MgHfRh2 (space group P4/mmm); r²SCAN; distance to the convex hull 21 meV/atom; cohesive energy (E_coh) 5.62 eV/atom; density of states at the Fermi level 0.12 per eV per atom; unenhanced Sommerfeld coefficient γ 1.12 mJ/(mol K²); ρ 10.71 g/cm^3; ΔE_f with SOC -0.888 eV/atom
Ti₂Pd₄Zn₃ (space group C2/m, No. 12); r²SCAN; distance to the convex hull 21 meV/atom; cohesive energy (E_coh) 3.92 eV/atom; density of states at the Fermi level 0.44 per eV per atom; unenhanced Sommerfeld coefficient γ 9.45 mJ/(mol K²); ρ 9.12 g/cm^3
Ta₆RhSn (space group Pm3̄, No. 200); r²SCAN; distance to the convex hull 77 meV/atom; cohesive energy (E_coh) 7.21 eV/atom; density of states at the Fermi level 1.03 per eV per atom; unenhanced Sommerfeld coefficient γ 19.44 mJ/(mol K²); ρ 15.27 g/cm^3; ΔE_f with SOC -0.166 eV/atom
V₂CrB₆ (space group P6/mmm, No. 191); r²SCAN; distance to the convex hull 6 meV/atom; cohesive energy (E_coh) 6.18 eV/atom; density of states at the Fermi level 0.40 per eV per atom; unenhanced Sommerfeld coefficient γ 8.46 mJ/(mol K²); ρ 5.20 g/cm^3
rock-salt LaO (space group Fm3̄m, No. 225); r²SCAN; distance to the convex hull 13 meV/atom; cohesive energy (E_coh) 6.44 eV/atom; density of states at the Fermi level 0.52 per eV per atom; unenhanced Sommerfeld coefficient γ 2.46 mJ/(mol K²); ρ 7.54 g/cm^3
Mo₄Cr₂Al₃C₃ (space group C2/c, No. 15); r²SCAN; distance to the convex hull 58 meV/atom; cohesive energy (E_coh) 5.41 eV/atom; density of states at the Fermi level 0.42 per eV per atom; unenhanced Sommerfeld coefficient γ 12.0 mJ/(mol K²); ρ 6.56 g/cm^3
RhPtBi₂ (space group Pm, No. 6); r²SCAN; distance to the convex hull 97 meV/atom; cohesive energy (E_coh) 4.06 eV/atom; density of states at the Fermi level 0.45 per eV per atom; unenhanced Sommerfeld coefficient γ 4.28 mJ/(mol K²); ρ 14.07 g/cm^3; ΔE_f with SOC -0.038 eV/atom
Cs4Hg3Br10 (space group I4/mmm); r2SCAN+rVV10; distance to the convex hull 9 meV/atom; cohesive energy (E_coh) 2.47 eV/atom; density of states at the Fermi level 0.08 per eV per atom; unenhanced Sommerfeld coefficient γ 3.4 mJ/(mol K²); ρ 5.26 g/cm^3; ΔE_f with SOC -1.276 eV/atom
PdPS (space group Pca2₁, No. 29); r²SCAN; distance to the convex hull 90 meV/atom; cohesive energy (E_coh) 3.90 eV/atom; density of states at the Fermi level 0.55 per eV per atom; unenhanced Sommerfeld coefficient γ 3.87 mJ/(mol K²); ρ 5.60 g/cm^3; vs measured: PdPS (Pbcn): density 5.13 g/cm³ (single crystal, directly measured)
Y₃Rh₉In₃Si₂ (space group P6̄2m, No. 189); r²SCAN; distance to the convex hull 0.0 meV/atom; cohesive energy (E_coh) 5.45 eV/atom; density of states at the Fermi level 0.45 per eV per atom; unenhanced Sommerfeld coefficient γ 17.9 mJ/(mol K²); ρ 9.21 g/cm^3
Zr5Ga4 (space group P63/mcm); r²SCAN; distance to the convex hull 49 meV/atom; cohesive energy (E_coh) 5.04 eV/atom; density of states at the Fermi level 0.85 per eV per atom; unenhanced Sommerfeld coefficient γ 18.09 mJ/(mol K²); ρ 6.97 g/cm^3
Ca6Au2P (space group P21/c); r²SCAN; distance to the convex hull 83 meV/atom; cohesive energy (E_coh) 3.25 eV/atom; density of states at the Fermi level 0.43 per eV per atom; unenhanced Sommerfeld coefficient γ 9.18 mJ/(mol K²); ρ 3.92 g/cm^3; ΔE_f with SOC -0.732 eV/atom
Mg2In (space group P-1); r²SCAN; distance to the convex hull 20 meV/atom; cohesive energy (E_coh) 2.05 eV/atom; density of states at the Fermi level 0.38 per eV per atom; unenhanced Sommerfeld coefficient γ 2.67 mJ/(mol K²); ρ 4.03 g/cm^3
Hf₂AuSb₃ (space group P4̄m2, No. 115); r²SCAN; distance to the convex hull 29 meV/atom; cohesive energy (E_coh) 4.44 eV/atom; density of states at the Fermi level 0.47 per eV per atom; unenhanced Sommerfeld coefficient γ 6.66 mJ/(mol K²); ρ 11.22 g/cm^3; ΔE_f with SOC -0.474 eV/atom
Sc₆GeAs₂S₃ (space group C2/m, No. 12); r²SCAN; distance to the convex hull 12 meV/atom; cohesive energy (E_coh) 5.32 eV/atom; density of states at the Fermi level 0.29 per eV per atom; unenhanced Sommerfeld coefficient γ 8.2 mJ/(mol K²); ρ 4.23 g/cm^3
Ti₂SbSe₆ (space group C2/m, No. 12); r2SCAN+rVV10; distance to the convex hull 35 meV/atom; cohesive energy (E_coh) 4.12 eV/atom; density of states at the Fermi level 0.24 per eV per atom; unenhanced Sommerfeld coefficient γ 5.13 mJ/(mol K²); ρ 5.26 g/cm^3; ΔE_f with SOC -0.912 eV/atom